Cs2LiBiCl6 (Fm-3m, cubic) | GGA-PBEsol | formation energy: -1.7 eV/atom
Zn3SiSb2Te2 (P-4m2, tetragonal) | r²SCAN+rVV10 | density: 5.43 g/cm³ | cohesive energy: 2.80 eV/atom
Rb2Pt3Nb2O12 (C2/m, monoclinic) | HSE | computed least direct gap: 3.52 eV
CaHfFe4 (P-6m2, hexagonal), ferromagnetically ordered | GGA-PBE | density of states within about 0.4 eV of the Fermi level: 0.949 states/eV per atom | largest spin moment on one atom: 2.086 μB
BiAsSe2Te (R3m, rhombohedral), 2D slab, 1L | SevenNet-l3i5+D3(BJ) (machine-learned potential) | cleavage energy: 0.3 J/m2
Y2InN3 (P-3m1, trigonal), fixed Sc2InN3 cell | SCAN | electron effective mass: 0.41 m_e
LiCu3ZrS4 (P-43m, cubic) | r²SCAN | volume: 19 Å³/atom
IrICl2 (Cmcm, orthorhombic) | r²SCAN+rVV10 | magnetic moment: 0.0 μB/atom
spinel Lu2MgSe4 | r²SCAN+rVV10 | density-of-states mass of the electrons: 0.38 mₑ | electron mass in the lightest direction: 0.40 mₑ | electron mass in the heaviest direction: 0.40 mₑ | electrons' distance to the next band at their edge: 0.54 eV | density-of-states mass of the holes: 2.05 mₑ | hole mass in the lightest direction: 0.89 mₑ
KNa5H4F2 (P-3m1) | r²SCAN+rVV10 | magnetic moment: 0.0 μB/atom
Ni3Fe3Se5S3 (Cm, monoclinic) | r²SCAN | volume: 18 Å³/atom
CoFeAlO4 (Imma), transition: Curie | r²SCAN+U fit to orders | Curie-Weiss temperature by the fit to orders: 122 K
rocksalt strontia, (111) in-plane biaxial strain of -1% | GGA-PBEsol | lowest optical phonon at the zone centre (negative if imaginary): 213.3 cm⁻¹
Sb5Te4 (P-3m1, trigonal) | r²SCAN | density: 6.40 g/cm³ | energy above competing phases: 63 meV/atom | cohesive energy: 2.45 eV/atom | states at Fermi level: 0.48 per eV per atom
CuIrTe2 (P-3m1, trigonal) | r²SCAN+D4 | density: 10.45 g/cm³ | states at Fermi level: 0.187 per eV per atom
LaMoO4Br (Pc) | r²SCAN | formation energy: -2.7 eV/atom
Cs2Ni2(TeO3)3 (R3m, rhombohedral) | r²SCAN+U | formation energy: -1.4 eV/atom
SrPd2Be2 (I4/mmm), wavelength: 633, thickness: 10 | PBEsol, for the best-conducting or the mean polarisation | energy of the lowest plasmon for the best-conducting or the mean polarisation: 6.70 eV
Cu (Fm-3m), -2.4% biaxial strain in the (001) plane, other dimensions held | GGA-PBEsol | resistivity times mean free path, ρλ (in the basal plane): 6.317 10⁻¹⁶ Ω m² | resistivity times mean free path, ρλ (along c): 6.245 10⁻¹⁶ Ω m² | energy relative to the unstrained cell: 15.43 meV/atom | mean in-plane stress, positive in tension: -9.794 GPa
antifluorite lithium selenide, uniaxial [111] strain of -1% | GGA-PBEsol | lattice constant a: 5.941 Å | density: 2.941 g/cm³ | mean distance to the nearest neighbour: 2.558 Å | shortest distance from Se to its first shell of neighbours: 2.558 Å | longest distance from Se to its first shell of neighbours: 2.577 Å | mean transverse strain: 0.188 % [expt.: unstrained Li2Se (Fm-3m): density 2.91 g/cm³; unstrained Li2Se (cF12, Fm-3m): a = 6.01 Å]
Tl4Nb4O13 (R3m, rhombohedral) | HSE | magnetic moment: 0.1 μB/atom
HfTiO2 (P-6, hexagonal) | r²SCAN | volume: 11 Å³/atom
Hf2HgSe (P-6m2, hexagonal) | r²SCAN | density: 12.75 g/cm³ | cohesive energy: 4.52 eV/atom | states at Fermi level: 0.94 per eV per atom
rocksalt table salt (Fm-3m, cubic), under 2 GPa | revPBE | electron effective mass: 0.40 m_e